DFT results

| crystal | space group | system | theory | remark | result |
|---|---|---|---|---|---|
| Mg6Hf9N16 | P2 | - | HSE | - | theoretical bandgap energy 1.58 eV |
| Cd3IrO6 | P-31c, trigonal | - | HSE | - | theoretical smallest valence-to-conduction band separation at the same k-point 1.58 eV |
| Ba8Se5S2 | I4/mmm, tetragonal | - | SCAN | - | atomic volume 37.9 Å3/atom |
| WC-type ZrS | P-6m2 | (11-20) surface | r²SCAN | - | surface formation energy 1.84 J m⁻² |
| Zr2Al3 | Fdd2, orthorhombic | - | r²SCAN | - | Drude plasma frequency 3.2 eV; v_F,rms 0.38 ×10⁶ m/s; total DOS at the Fermi level (both spins) 0.49 per eV per atom; λ_ep 0.32; transport e-ph coupling strength (λ_tr) 0.33; phonon energy at 50% of the integrated transport EPC strength λ_tr 19 meV |
| Y5As4S | I4/m | - | r²SCAN | - | bulk modulus K 85 GPa |
| Mg5PtAu6 | Immm, orthorhombic | - | r²SCAN | - | Pt 5d partial density of states at the Fermi level per eV per Pt atom 0.27; Au 5d partial density of states at the Fermi level per eV per Au atom 0.051 |
| CaZn3 | Cmcm, orthorhombic | - | r²SCAN | - | average partial charge on calcium by Bader partitioning 1.35 e; average partial charge on zinc by Bader partitioning -0.45 e |
| SrMn2S4 | Fdd2, orthorhombic | - | r²SCAN | - | theoretical bandgap energy 0.58 eV |
| Ca2CrSbO6 | P21/m, monoclinic | - | r2SCAN+U | - | conduction-band density-of-states effective mass 1.1 m0; effective DOS N_c (T = 300 K) 3e+19 cm⁻³; energy offset of the next same-spin conduction band 0.79 eV; hole effective mass m_h* 8.0 m0; hole density-of-states effective mass 6.7 m0; effective density of states at the valence band edge at room temperature 4.4e+20 cm⁻³ |
| LiV3O3F7 | P1, triclinic | - | r2SCAN+U | - | vanadium 3d occupation number per atom 2.9; occupied V 3d band center relative to the valence band maximum -3.89 eV; oxygen 2p occupation number per atom 4.7; occupied O 2p band center relative to the valence band maximum -3.97 eV; fluorine 2p occupation number per atom 5.6; occupied F 2p band center relative to the valence band maximum -4.86 eV |
| LaY2Mg3Pt3 | Amm2, orthorhombic | - | r²SCAN | - | stiffness matrix element C11 116 GPa; stiffness matrix element C12 73.5 GPa; stiffness matrix element C13 70.9 GPa; stiffness matrix element C22 117 GPa; stiffness matrix element C23 66.1 GPa; stiffness matrix element C33 111 GPa |
| Cs2WBr4F2 | C2/m | - | r2SCAN+U+rVV10 shifted to the HSE06 gap | - | zero-frequency electronic refractive index 1.88; ion-clamped dielectric constant 3.55; index of refraction n for 589 nm light 1.95; Δn (long-wavelength limit) 0.194; birefringence (λ = 589 nm) 0.247; absorption threshold for vertical transitions at α = 1 μm⁻¹ 2.81 eV |
| Cs2H3AsSeO8 | P-1, triclinic | - | r2SCAN + spin-orbit coupling | - | VB spin splitting 0.00 meV; VB spin-splitting coefficient α 0.00 eV Å; spin-orbit-induced spin splitting in the conduction band 0.00 meV; spin-splitting coefficient α for conduction electrons 0.00 eV Å |
| Rb3BiO3 | P213, cubic | - | r²SCAN | - | position of the strongest Raman peak 519 cm⁻¹; area % of the strongest Raman peak 32; Raman scattering efficiency S of the strongest mode 130 ×10⁻⁹ per cm per sr; Raman scattering efficiency integrated over the whole spectrum 400 ×10⁻⁹ per cm per sr; average high-frequency dielectric constant ε_∞ 3.07 |
| Y4GaCSb | Cmcm | - | r²SCAN | - | real part of the dielectric constant at a wavelength of 633 nm 3.4; imaginary part of the relative permittivity at 633 nm 14 |
| K2CoCr4O14·2H2O | P-1, triclinic | - | r2SCAN+U | - | bulk-to-shear modulus ratio 2.34; v_l 3.91 km s⁻¹; shear wave velocity 2.04 km s⁻¹; average acoustic velocity 2.28 km s⁻¹; Debye temperature (Θ_D) 286 K; κ_min 0.79 W/(m·K) |
| hollandite-type KCr4O8 (100) surface | - | outermost layer half a plane of K, subsurface O | r²SCAN | - | site-projected magnetic moment of the outermost Cr atoms 2.14 μ_B |
| BiAlSe | P21/m, monoclinic | for T = 300 K | r2SCAN+rVV10 | - | v_median of heat carriers along the axis of smallest κ 0.67 km s⁻¹; median heat-carrier lifetime in the least thermally conductive direction 38 ps |
| CaIrAsO6 | P-31c, trigonal | - | r²SCAN | - | Néel temperature 70 K; molecular-field ordering temperature 134 K; Θ_CW 132 K; magnon band width 52 meV |
| CuBSe2 (110) with an Y2BiO2 (101) overlayer | - | - | r2SCAN+rVV10 | this method failed a lab check: work of separation | interface separation energy 0.53 J m⁻² |
| SnS2 | Fd-3m | - | r²SCAN | - | dE_g/dT due to thermal expansion at room temperature 0.03 meV/K; band gap shift due to zero-point lattice expansion 6 meV; band gap shift at room temperature due to zero-point and thermal lattice expansion 10 meV |
| interstitial Cl at the interface between SiO2 and Si(001), modelled as abrupt | - | 1.69 × 10¹⁴ atoms per square centimeter | HSE | another sort of site lies lower; a nearly equal site gives another shift; includes band bending; this method puts another site lower; an idealized interface; this method failed its lab check | electron potential energy step due to the dopant, SiO2 side minus Si side 0.67 eV |
| Ir (111)/MgWO4 (010) stack | - | - | r2SCAN+rVV10 | - | film–substrate separation 2.23 Å |